Simulation summary

glassy SiAlCaOxNy (Si:Al:Ca = 53:26:21, O:N = 67:33) by r2SCAN+rVV10 (remark: a learned potential made the glass) => dens. 2.843 g/cm³, modulus of elasticity 113.257 GPa, average coordination number of the cations 4.486, average nearest-neighbor bond length 1.925 angstrom, ΔE_form -2.481 eV/atom
glassy Zn0.57Sn0.29Mg0.14O1.29 by r2SCAN+rVV10 (remark: a learned potential made the glass) => dens. 5.735 g/cm³, modulus of elasticity 109.450 GPa, average coordination number of the cations 4.837, average nearest-neighbor bond length 2.027 angstrom, ΔE_form -1.805 eV/atom
amorphous Ga43In26Zn18Sn13 oxide by r2SCAN+rVV10 (remark: a learned potential made the glass) => dens. 5.878 g/cm³, modulus of elasticity 112.040 GPa, average coordination number of the cations 4.889, average nearest-neighbor bond length 2.007 angstrom, ΔE_form -1.838 eV/atom
BMgRh (Pnma) by r²SCAN => crystallographic density Dx 6.22 g/cm³, ΔE vs. competing phases 120 meV per atom, E_coh per atom 4.83 eV/atom, Fermi-level density of states 0.26 per eV per atom
PbMg7Hg4Zn4S16 (I-4), no spin by r2SCANh => crystallographic density Dx 4.38 g/cm³
Ni3PtSi4Zr2 (P-4m2) by r²SCAN => crystallographic density Dx 7.84 g/cm³
Sc3CO2 (C2/m) by GGA-PBEsol => crystallographic density Dx 4.37 g/cm³, ΔE vs. competing phases 16 meV per atom, Fermi-level density of states 0.23 per eV per atom
F5SnV (Immm) by r2SCAN+U => crystallographic density Dx 3.87 g/cm³
indium monotelluride (P63/mmc) by r2SCAN+rVV10 => crystallographic density Dx 5.60 g/cm³, E_coh per atom 3.01 eV/atom; vs measured: InTe (I4/mcm): density 6.29 g/cm³ (298 K)
Ga2Ge3In (P-3m1) by r²SCAN => crystallographic density Dx 5.78 g/cm³, ΔE vs. competing phases 25 meV per atom, E_coh per atom 3.26 eV/atom, Fermi-level density of states 0.21 per eV per atom
H4Na2O7Te2 (P-1) by r2SCAN+rVV10 => crystallographic density Dx 3.72 g/cm³, ΔE vs. competing phases -7 meV per atom, E_coh per atom 3.76 eV/atom
Sc3S2 (R-3m) by r2SCAN+rVV10 => crystallographic density Dx 3.41 g/cm³, ΔE vs. competing phases 10 meV per atom, E_coh per atom 5.48 eV/atom, Fermi-level density of states 0.55 per eV per atom
GeN2Ti3 (P63/mmc) by r²SCAN => crystallographic density Dx 5.83 g/cm³, ΔE vs. competing phases 22 meV per atom, E_coh per atom 6.08 eV/atom, Fermi-level density of states 0.42 per eV per atom
LaTiSbO6 (P312) by r²SCAN => crystallographic density Dx 5.476 g/cm³, ⟨dNN⟩ 2.028 angstrom, cell length a 5.230 angstrom, c 5.179 angstrom, average nearest-neighbor distance at the 6-coordinate Ti site 1.972 angstrom
glassy Zn0.55Sn0.33W0.12O1.57 by r2SCAN+rVV10 (remark: a learned potential made the glass) => dens. 6.293 g/cm³, modulus of elasticity 98.111 GPa, average coordination number of the cations 5.013, average nearest-neighbor bond length 2.007 angstrom, ΔE_form -1.772 eV/atom
CaO11Si4V (Pna21) by r2SCAN+U => crystallographic density Dx 2.42 g/cm³, ΔE vs. competing phases 59 meV per atom
CaO6Pt3 (Cmmm) by r²SCAN => crystallographic density Dx 10.09 g/cm³, ΔE vs. competing phases -37 meV per atom, E_coh per atom 4.86 eV/atom
Cm2MoO6 (P2/c) by r2SCAN+U => crystallographic density Dx 9.45 g/cm³, ΔE vs. competing phases 26 meV per atom
glassy AlHfOxNy (Al:Hf = 55:45, O:N = 58:42) by r2SCAN+rVV10 (remark: a learned potential made the glass) => mass density ρm 6.73 g/cm³
BLiO4Si (I-4) by r²SCAN => crystallographic density Dx 2.77 g/cm³, ΔE vs. competing phases -6 meV per atom
CHf20Si16 (C2), ISPIN = 1 by r²SCAN => crystallographic density Dx 10.42 g/cm³, E_coh per atom 6.44 eV/atom, Fermi-level density of states 0.375 per eV per atom
B6Mo2SiTa2 (Cmmm) by r²SCAN => crystallographic density Dx 9.94 g/cm³, ΔE vs. competing phases 94 meV per atom, E_coh per atom 6.81 eV/atom, Fermi-level density of states 0.29 per eV per atom
GaO4Ru (Cmmm) by r²SCAN => crystallographic density Dx 6.24 g/cm³, ΔE vs. competing phases 22 meV per atom, E_coh per atom 4.87 eV/atom, Fermi-level density of states 0.11 per eV per atom
Ge3Hf (Cmcm) by r²SCAN => crystallographic density Dx 9.130 g/cm³, ⟨dNN⟩ 2.588 angstrom, cell length a 3.844 angstrom, unit-cell parameter b 19.60 angstrom, c 3.827 angstrom, average nearest-neighbor distance at the 10-coordinate Hf site 2.877 angstrom
Ti6Nb17WO36 (P1) by r2SCAN+U => crystallographic density Dx 5.56 g/cm³, ΔE vs. competing phases 28 meV per atom
B3Ca4LiN6 (Im-3m) by r²SCAN => crystallographic density Dx 2.65 g/cm³, ΔE vs. competing phases -41 meV per atom, E_coh per atom 5.43 eV/atom; vs measured: density 2.615 g/cm³ (cubic, X-ray density)
BrCl3O2Pd4 (Imm2) by r²SCAN => crystallographic density Dx 5.28 g/cm³, ΔE vs. competing phases 32 meV per atom, E_coh per atom 3.30 eV/atom
glassy Al0.76Si0.16Y0.08O1.58 by r2SCAN+rVV10 (remark: a learned potential made the glass) => dens. 3.242 g/cm³, modulus of elasticity 129.097 GPa, average coordination number of the cations 4.607, average nearest-neighbor bond length 1.840 angstrom, ΔE_form -3.229 eV/atom
melt-quenched amorphous Co0.39Fe0.21Zr0.17B0.23 by r²SCAN (remark: a learned potential made the glass) => dens. 7.492 g/cm³, ΔE_form -0.118 eV/atom
BiCdPt (F-43m) by r2SCAN+rVV10 => crystallographic density Dx 12.35 g/cm³, ΔE vs. competing phases 9 meV per atom, E_coh per atom 3.63 eV/atom, Fermi-level density of states 0.33 per eV per atom
amorphous Hf58Mg42 oxide by r2SCAN+rVV10 (remark: a learned potential made the glass) => dens. 7.498 g/cm³, modulus of elasticity 144.216 GPa, average coordination number of the cations 5.725, average nearest-neighbor bond length 2.074 angstrom, ΔE_form -3.470 eV/atom
In4N5Y (P3m1) by r²SCAN => crystallographic density Dx 6.64 g/cm³, ΔE vs. competing phases 25 meV per atom, E_coh per atom 4.21 eV/atom, Fermi-level density of states 0.09 per eV per atom